Simulation summary

[r2SCAN+rVV10] orthorhombic InMg3LaAs4 [Pnma]: magnetic moment per atom = 0.00 μB/atom
[r2SCAN] tetragonal Zn2Pd3Fe [P4/mmm]: magnetic moment per atom = 0.00 μB/atom
[r2SCAN] hexagonal ScC8 [P6/mmm]: magnetic moment per atom = 0.00 μB/atom
[vdW-DF2] orthorhombic PtPd3CoMo5 [Pmm2]: magnetic moment per atom = 0.06 μB/atom
[HSE06] tetragonal strontium oxyorthosilicate [P4/ncc]: magnetic moment per atom = 0.00 μB/atom
[r2SCAN] AgCuF3 [P4/mbm]: magnetic moment per atom = 0.20 μB/atom
[r2SCAN+U] trigonal CoBaO2 [P3121]: magnetic moment per atom = 0.00 μB/atom
[PBEsol] orthorhombic Mn2C [Pnnm]: magnetic moment per atom = 0.94 μB/atom